According to r²SCAN, TiCu₄Te₄ (I4̄2m) has an isochoric specific heat at 298 K of 0.264 J/(g K). At the r2SCAN with HSE06 band edges level, F substituting for O in BiLuO₃ (C2/c) (site 8f at 0.15 0.04 0.83, in the growth that favours it most) (remark: further charges may be stable) shows a formation energy with Fermi level in mid gap of -0.09 eV. According to GGA-PBEsol, ScLi₂RbSb₂ (P3̄m1) has a computed smallest direct gap of 0.455 eV. At the GGA-PBEsol level, PdNbSi (Pnma) (+1% biaxial strain in the (001) plane) shows a volume of 15.0 Å³ per atom. According to r²SCAN, L10-ordered AuFe has an energy of formation of 0.11 eV per atom. At the SevenNet-l3i5 (machine-learned potential) level, cubic BN (+1.5% shear strain between [110] and [001]) shows a lowest optical phonon at the zone centre (negative if imaginary) of 785.1 cm⁻¹. According to r²SCAN, Rh₉FeTa₂ (P4/mmm) has a plasma frequency of 4.99 eV, a rms Fermi velocity of 4.69 ×10⁵ m/s, a resistivity times mean free path of 10.0 ×10⁻¹⁶ Ω m², a lowest plasma frequency of 4.24 eV, a highest plasma frequency of 5.32 eV and a resistivity times mean free path along best axis of 8.84 ×10⁻¹⁶ Ω m². At the r²SCAN level, a Ni₃Si/Si (111) stack, with Ag segregation shows an interface energy of 0.70 J/m². At the r2SCAN with HSE06 band edges level, interstitial O in Pb6B10O21 (P-1) (remark: further charges may be stable) shows a zero phonon line (electron capture at charge -1) of 2.53 eV, a relaxation energy (electron capture at charge -1) of 0.78 eV, an emission peak if radiative (electron capture at charge -1) of 1.74 eV and an emission width at 300 K (electron capture at charge -1) of 0.59 eV. According to r²SCAN, CuPt₂Sr₂ (Immm) has a highest phonon energy of 25 meV. According to r²SCAN, Bi₂Se₃O₁₀ (C2/c) has an electron mass (at 17° from a) of 0.59 m_e, an electron mass (along b) of 2.4 m_e and an electron mass (at 17° from the normal to the ab plane) of 6.6 m_e. At the r²SCAN level, Y3Ag3SbS8 (R-3m) shows an electrons per atom (filled shells, Ag 4d) of 9.9, a band centre from the Fermi level (filled shells, Ag 4d) of -3.17 eV, an electrons per atom (filled shells, Y 4d) of 1.7, an electrons per atom (filled shells, Sb 5s) of 1.7, a band centre from the Fermi level (filled shells, Sb 5s) of -9.23 eV and an electrons per atom (filled shells, Sb 5p) of 2.3. According to r²SCAN, Ti₂CrTl₂S₆ (P1̄) has an electron density of states mass of 1.9 m_e, an effective density of conduction states at 300 K of 6.4e+19 per cm³, a distance to the next conduction band of its spin of 0.12 eV, a hole mass of 1.8 m_e, a hole density of states mass of 5.4 m_e and an effective density of valence states at 300 K of 3.2e+20 per cm³. At the r²SCAN level, Cu₂BaGeSeS₃ (P1) shows a volume of 23.8 Å³ per atom. At the r2SCAN+rVV10 with HSE06 band edges level, ZrO₂ (100) (Pca2₁) with a CaO₂ (001) (I4/mmm) overlayer shows a valence offset (film less substrate) of 0.774 eV. At the r²SCAN level, Ag₂LaO₄ (C2/c) shows an energy above hull of 0.0 meV/atom, a cohesive energy of 4.49 eV/atom and a density of 7.20 g/cm³. At the PET-MAD-S 1.6 (machine-learned potential) level, Al2AsSb (P3m1) shows a shear modulus (Hill average) of 32.34 GPa, a Young's modulus (Hill average) of 81.95 GPa, an elastic constant C11 of 103.0 GPa, an elastic constant C12 of 39.59 GPa, an elastic constant C13 of 28.82 GPa and an elastic constant C33 of 127.5 GPa. At the LDA level, MnIn (P6/mmm) (+2% uniaxial strain along [11-20], other dimensions held) shows a net moment of 1.57 μB per atom. At the r²SCAN level, EuLaNaH₆ (P3) shows a mean electron mass of 0.99 electron masses. According to r2SCAN+U, CoBaSbO₅ (C2/c) has a net moment of 0.00 μB per atom. At the r2SCAN+U shifted to the HSE06 gap level, Fe₃O₂F₄ (C2) shows a refractive index at long wavelengths of 1.98, an electronic permittivity of 3.90, a refractive index at 589 nm of 1.98, a birefringence at long wavelengths of 0.417, a birefringence at 589 nm of 0.363 and an onset of direct absorption at 1 per μm of 1.34 eV. According to r2SCAN+rVV10, Ba6RhF (C2/m) has a states at the Fermi level per eV per atom of its element (Ba 5d) of 0.70, a states at the Fermi level per eV per atom of its element (Rh 4d) of 0.058 and a states at the Fermi level per eV per atom of its element (F 2p) of 0.026. According to r2SCAN+rVV10, RbKHg2As2 (P-3m1) (remark: without LO-TO splitting) has a top optical phonon of 153 cm⁻¹. According to r²SCAN, TiSi₃C₄ (Pmm2) (+0.5% biaxial strain in the (001) plane) has a volume of 11.1 Å³ per atom.